Cu2Al2Te3Se [C2], Te vacancy, site 2a at 0 0.74 0; HSE06 (remark: further charges may be stable); (2+/0) defect level above the top of the valence band: 0.27 eV; (2+/0) defect level below the bottom of the conduction band: 1.77 eV; (0/2-) defect level above the top of the valence band: 1.29 eV; (0/2-) defect level below the bottom of the conduction band: 0.76 eV
AgGa(SO4)2 [C2/m], valence-band holes; r²SCAN with spin–orbit coupling (remark: The holes are so heavy that they may hop rather than move in bands, which the calculation assumes); S (900 K, doping 1e+18 cm⁻³): 828 μV K⁻¹; S (900 K, doping 1e+19 cm⁻³): 630 μV K⁻¹; S (900 K, doping 1e+20 cm⁻³): 431 μV K⁻¹; S (900 K, doping 1e+21 cm⁻³): 230 μV K⁻¹
LaRu4B4 [P4_2/n]; r²SCAN (remark: metallic, and in good metals electrons carry most of the heat); ratio of bulk modulus to shear modulus: 2.25; longitudinal wave velocity: 6.63 km/s; shear sound velocity: 3.50 km/s; mean sound speed: 3.91 km/s; Debye temperature: 500 K; minimum lattice contribution to the thermal conductivity: 1.4 W/mK
Mn4C2PSe [P-6m2]; r²SCAN+SOC; net spin moment: 1.32 μ_B/atom
Sr4Pt2Al3 [C2/m]; r²SCAN; abs. cross section per particle volume (small sphere in water, 400–700 nm): 32 μm²/μm³; abs. cross section per particle volume (small sphere in water, 700–1350 nm): 5.9 μm²/μm³
Ba4FePu3O12 [P-1]; r²SCAN+U; hole effective mass along a direction 6° from [101]: 5.4 m_e; hole effective mass along a direction 10° from [110]: 7.3 m_e; hole effective mass along a direction 10° from [011]: 22 m_e
Sr2CoZnN [P4/mmm]; r²SCAN; DOS at the Fermi level: 0.42 per eV per atom
MnAu4 [Immm]; r²SCAN; resistivity–mean free path product along the worst axis: 12.9 ×10⁻¹⁶ Ω m²; spin polarization of the current: 48 %
Lu5Y11O24 [P1]; r²SCAN; largest linear electro-optic coefficient: 0.15 pm/V; max. electro-optic FOM (n³r): 1.12 pm/V; maximum electro-optic figure of merit n³r/ε (ε along the field): 0.09 pm/V
CoRh3Ga4 [P4/mmm]; r²SCAN; nearest-neighbour Co–Ga distance: 2.50 Å; nearest-neighbour Rh–Ga distance: 2.58 Å
HfTaW2Si2 [Fmm2]; r²SCAN; electron-phonon coupling parameter: 0.775; electronic MFP λ_e (T = 300 K): 2.530 nm
Sc5Sn2Sb2 [Cmce]; r²SCAN; average Sc Bader charge: 1.47 e; average Sn Bader charge: -1.85 e; average Sb Bader charge: -1.82 e
Mg2Ag5Au5 [C2/m]; r²SCAN; silver 4d occupation number per atom: 9.9; E_F-referenced center of mass of the occupied Ag 4d partial DOS: -4.83 eV; gold 5d occupation number per atom: 9.8; E_F-referenced center of mass of the occupied Au 5d partial DOS: -4.56 eV
Mg2HgTe3 [Cc]; r²SCAN+rVV10 and r²SCAN; second-order elastic constant C46: -5.2 GPa
RbHSeO4 [P1]; HSE06; optical permittivity ε_opt: 2.32; real part of the refractive index: 1.52; optical anisotropy Δn: 0.053; sub-gap reflectivity R: 0.043; electronic dipole polarizability: 8.19 Å³ per formula unit
MnV3S8 [P6_3mc], at T = 300 K; r²SCAN; phonon thermal conductivity: 4.0 W/mK; κ_lat without phonon-isotope scattering: 4.0 W/mK; lattice thermal conductivity κ_L for 100 nm grains: 2.4 W/mK; thermal diffusivity of the lattice: 2.0 mm²/s; isochoric heat capacity Cv: 2.03 MJ/(m³ K); heat-capacity-weighted mean anharmonic linewidth relative to frequency (%): 2.1
Magnéli phase V5O9 [P-1]; r²SCAN+U; reflectance at 450 nm: 16 %; reflectance at 550 nm: 14 %; reflectance at 633 nm: 20 %; reflectance at 650 nm: 21 %
anticotunnite Li2O, ε_biax = -3% in the (100) plane; r²SCAN; electron effective mass m*: 0.86 m_e
MgZr2Ga2 [P4/mbm]; r²SCAN; mean Bader atomic volume of magnesium: 7.1 Å3; mean Bader atomic volume of zirconium: 18.3 Å3; mean Bader atomic volume of gallium: 26.4 Å3
BiOsSe [P2_1/c]; r²SCAN; modulus of rigidity: 83.1 GPa; E: 206 GPa; Poisson ratio: 0.24; calculated density: 12.4 g/cm3; bulk modulus under hydrostatic loading: 130 GPa; universal anisotropy: 0.32 [expt.: density 12.54 g/cm³ (arsenopyrite type, 298 K, X-ray density)]
Cu2Co3O8 [P-1]; HSE06; largest absolute integrated magnetization in any Cu atomic sphere: 1.03 μB; largest absolute integrated magnetization in any O atomic sphere: 0.48 μB; largest absolute integrated magnetization in any Co atomic sphere: 0.17 μB
Tl2BaTiS4 [Pmn2_1]; r²SCAN+rVV10; nearest-neighbour Ti–S distance: 2.27 Å; nearest-neighbour Tl–S distance: 2.81 Å; nearest-neighbour Ba–S distance: 3.06 Å
LaY5Sc2 [Pbam]; r²SCAN; PDOS(E_F) of lanthanum 5d orbitals per eV per atom of La: 0.95; PDOS(E_F) of lanthanum 4f orbitals per eV per atom of La: 0.11; PDOS(E_F) of yttrium 4d orbitals per eV per atom of Y: 0.88; PDOS(E_F) of scandium 3d orbitals per eV per atom of Sc: 0.82
ZnTiO3(10−14)–Co(0001) interface; r²SCAN+rVV10 (remark: this method failed a lab check: a work of adhesion's change between two substrates); ideal work of separation: 1.46 J/m^2; work of adhesion (capped at twice the metal surface energy): 1.46 J/m^2; contact angle: 115 deg